Calculated properties

Within DFT (r2SCAN), the (110) surface of Ta₈Nb₃ [C2/m] (film thickness 8.9 Å) is found to have a mean distance to the nearest neighbour of 2.728 Å, a distance between the film's outermost nuclei of 7.858 Å and a shortest distance between two atoms of 2.627 Å.
Ba₂GaO₄ [I4/mmm] was studied in DFT-PBEsol, where its lowest optical phonon at the zone centre (negative if imaginary) equals 91.12 cm⁻¹.
ScAlF₆ [Fm3̄m] was studied in PBE0, where its energy of formation equals -3.98 eV per atom.
Within DFT (r2SCAN), Ta₅Se₈ [C2/m] is found to have a nearest neighbours (Ta–Se) of 2.53 Å.
Within Boltzmann equation in r2SCAN+rVV10, Ca4Se3S [R3m] is found to have a share of the lattice thermal conductivity that is tunnelling between modes at 300 K by the Boltzmann equation in r2SCAN of 3.27 %, a ratio of the best direction's lattice thermal conductivity to the worst's at 300 K by the Boltzmann equation in r2SCAN of 1.69, a lattice thermal conductivity in its worst direction at 300 K by the Boltzmann equation in r2SCAN of 2.95 W/(m K), a mean width of the phonons, as a share of their frequency, at 300 K by the Boltzmann equation in r2SCAN of 1.69 %, a mean lattice thermal conductivity at 300 K by the Boltzmann equation in r2SCAN of 4.31 W/(m K) and a mean lattice thermal conductivity in r2SCAN with dispersion forces at 300 K in grains of 20 nm of 2.28 W/(m K).
Ag2GaAlSe4 [I-4] was studied in r2SCAN+rVV10, where its nearest neighbours (Al–Se) equals 2.39 Å, its nearest neighbours (Ga–Se) equals 2.41 Å and its nearest neighbours (Ag–Se) equals 2.64 Å.
GdPtSb [F4̄3m] was studied in DFT (r2SCAN), where its electrons per atom (filled shells, Sb 5s) equals 1.6, its band centre from the valence band top (filled shells, Sb 5s) equals -10.00 eV, its electrons per atom (filled shells, Sb 5p) equals 3.6 and its band centre from the valence band top (filled shells, Sb 5p) equals -3.29 eV.
Within r2SCAN+rVV10, La8IrAs3Te4 [R-3m] is found to have an electrons per atom (filled shells, La 5d) of 2.0, an electrons per atom (filled shells, La 4f) of 0.2, a band centre from the Fermi level (filled shells, La 4f) of -2.17 eV, an electrons per atom (filled shells, Ir 5d) of 8.0, a band centre from the Fermi level (filled shells, Ir 5d) of -2.58 eV and an electrons per atom (filled shells, As 4s) of 1.5.
Within DFT (r2SCAN), ordered CaPt₂Ge₁.₅Si₀.₅ [P4̄m2] is found to have an energy of formation of -0.87 eV per atom.
Within DFT-PBEsol, Ca₂Pt₂Al [Immm] (uniaxial strain ∥ [001]: -0.75%) is found to have a volume of 20.8 Å³ per atom.
Within r2SCAN+SOC, TlMo3Te3 [P63/m] (remark: The undoped crystal's own electrons and holes change the coefficient by 10 μV/K or more up to 10²⁰ per cm³ at 300 K, up to 10²⁰ at 600 K and up to 10²⁰ at 900 K, and the second set's often at heavier doping and lower temperature too. Those values, of which some even have their sign reversed, hang on the overlap, and on giving electrons and holes the same relaxation time. r2SCAN can close a real gap. HSE06 gives these bands no gap) is found to have a undoped Seebeck coefficient (300 K) of 26 μV/K, a undoped Seebeck coefficient (600 K) of 7 μV/K and a undoped Seebeck coefficient (900 K) of -2 μV/K.
Sr₂MnZrS₅ [Cmc2₁] was studied in DFT (r2SCAN), where its net moment equals 0.00 μB per atom.
Within r2SCAN+rVV10, ordered Hg₀.₅Cd₀.₅S [Pmn2₁] (T = 300 K) is found to have a median free path (heat carriers) of 6.2 nm, a median speed (heat carriers) of 1.2 km/s and a median lifetime (heat carriers) of 4.3 ps.
LaCu₂InO₅ [Pc] was studied in DFT (r2SCAN), where its largest atomic moment equals 0.64 μB, its magnetisation equals 0.00 T and its lead of parallel spins over the best other order equals -2 meV per magnetic atom.
An Ag interstitial defect (Agᵢ) in ZnInGaO₄ [R3m] was studied in DD-RSH-CAM (remark: further charges may be stable), where its zero phonon line (electron capture at charge +2) equals 3.03 eV, its relaxation energy (electron capture at charge +2) equals 1.14 eV, its mean phonon energy (electron capture at charge +2) equals 63 meV, its lower bound on the Huang Rhys factor (electron capture at charge +2) equals 18.2, its classical barrier to nonradiative capture (electron capture at charge +2) equals 0.79 eV and its emission peak if radiative (electron capture at charge +2) equals 1.90 eV.
Within BSE on r2SCAN, ordered Ba₀.₅Ca₀.₅TiO₃ [I4mm] is found to have a linear dichroism of the O K edge of 0.95 Mb and a depth of the O K edge's first peak under the conduction band by the Bethe-Salpeter equation of 0.3 eV.